Calculated properties

Calculations on Rb$_{2}$GeClIBr$_{2}$ (space group Immm) with HSE06 yield a volume of the unit cell (Z = 2) of 541.8 Å³ and a volume per atom of 38.70 Å³.
Calculations on TiW$_{2}$N$_{3}$ (space group Cm) with r2SCAN yield a volume of the unit cell of 118.9 Å³ and a number of atoms in the cell of 12.
Calculations on Cu$_{2}$ZnO$_{4}$ (space group I4$_{1}$/a) with PBEsol yield a volume of the unit cell of 285.0 Å³, a number of atoms in the cell of 28 and a volume per atom of 10.18 Å³.
Calculations on ScRh3B (space group Pm-3m) with SevenNet-l3i5 (machine-learned potential) yield a volume of the unit cell of 70.53 Å³ and a number of formula units Z of 1.
Calculations on Sr$_{5}$N$_{2}$S$_{2}$ (space group C2/m) with HSE06 yield a volume of the unit cell (18 atoms) of 453.3 Å³.
With MACE-MPA-0 (machine-learned potential), we obtain for Ba$_{2}$CdO$_{3}$ (space group Pnma) a volume of the unit cell (24 atoms) of 456.2 Å³.
With MACE-MPA-0 (machine-learned potential), we obtain for Al$_{6}$NP$_{4}$As (space group P3m1) a volume of the unit cell (Z = 1) of 233.8 Å³.
With LDA, we obtain for RuNb3Se6 (space group P6322) a volume of the unit cell of 370.8 Å³, a number of formula units Z of 2 and a volume per atom of 18.54 Å³.
With PET-MAD-S 1.6+D3(BJ) (machine-learned potential), we obtain for LaTaN2O (space group Fmmm) a volume of the unit cell (40 atoms) of 518.7 Å³.
With PBEsol, we obtain for alpha-PbO2-type ZnF$_{2}$ a volume of the unit cell (12 atoms) of 136.7 Å³.
Calculations on Rb2BiSbTe4 (space group R-3m) with r2SCAN+rVV10 yield a volume of the unit cell (hexagonal axes) of 901.2 Å³, a number of formula units Z of 3 and a volume per atom of 37.55 Å³.
With r2SCAN, we obtain for HfO(ClO$_{2}$)$_{2}$ (space group C222) a volume of the unit cell of 281.8 Å³ and a number of formula units Z of 2.
With r2SCANh, we obtain for Mg$_{24}$PN$_{15}$ (space group R-3) a volume of the unit cell (hexagonal axes, 120 atoms) of 1517 Å³ and a volume per atom of 12.64 Å³.
Calculations on Al3Tl2P3S3 (space group Pm) with HSE06 yield a volume of the unit cell (Z = 1) of 261.4 Å³.
Calculations on RbKAl$_{2}$F$_{8}$ (space group Cmmm) with PBEsol yield a volume of the unit cell of 325.0 Å³ and a number of atoms in the cell of 24.
With PET-MAD-S 1.6 (machine-learned potential), we obtain for NaCl-type SnSe a volume of the unit cell of 219.2 Å³, a number of formula units Z of 4 and a volume per atom of 27.40 Å³.
With PBEsol, we obtain for Y4HfZrAs5P (space group Cm) a volume of the unit cell of 522.8 Å³ and a number of formula units Z of 2.
Calculations on Ga$_{16}$Ge$_{8}$OS$_{7}$ (space group I-4) with r2SCANh yield a volume of the unit cell of 1360 Å³ and a number of formula units Z of 2.
With MS1, we obtain for InSc2Hf (space group P4/mmm) a volume of the unit cell of 91.12 Å³ and a number of formula units Z of 1.
With LDA, we obtain for NiO$_{2}$ (space group Fm-3m) a volume of the unit cell (Z = 4) of 97.71 Å³ and a volume per atom of 8.142 Å³.
Calculations on K3TeO3F3 (space group R3) with SevenNet-l3i5 (machine-learned potential) yield a volume of the unit cell (hexagonal axes, Z = 3) of 542.9 Å³.
Calculations on Mg(N$_{3}$)$_{2}$ (space group Ama2) with r2SCAN yield a volume of the unit cell (28 atoms) of 560.6 Å³.
Calculations on α-Ti$_{2}$Be$_{17}$ with r2SCAN yield a volume of the unit cell (hexagonal axes, Z = 3) of 499.3 Å³.
Calculations on FeCo3 (space group Cmmm) with MACE-MPA-0 (machine-learned potential) yield a volume of the unit cell (8 atoms) of 89.78 Å³.